First-principles data

Compound  Symmetry  Functional  Result
Mg<sub>2</sub>AuInS<sub>4</sub>  Fmm2  AM05  volume of the unit cell 754.2 Å³; number of atoms in the cell 32; volume per atom 23.57 Å³
NbAg2Au  I4/mmm  hybrid DFT (HSE06)  cell volume V 137.5 Å³; number of formula units Z 2; volume per atom 17.19 Å³